Y₃SeBr₄Cl₃ in P3m1, #156 | r²SCAN+rVV10 | layer thickness between outermost nuclei: 3.27 Å | layer strain when freed: 0.3 % | layer spacing in the crystal: 6.18 Å | shortest contact between layers: 3.80 Å
Hf₂SeS₃ in P3̄m1, #164 | r²SCAN+rVV10 | layer thickness between outermost nuclei: 3.24 Å | layer strain when freed: 0.0 % | layer spacing in the crystal: 5.99 Å | shortest contact between layers: 3.63 Å
MnTe5 in Cmmm | r²SCAN+rVV10 | layer thickness between outermost nuclei: 4.37 Å | layer spacing in the crystal: 7.33 Å | shortest contact between layers: 3.58 Å
FeIBr₅ in C2/c, #15 | r²SCAN+U+rVV10 | layer thickness between outermost nuclei: 3.29 Å | layer spacing in the crystal: 5.08 Å | shortest contact between layers: 3.68 Å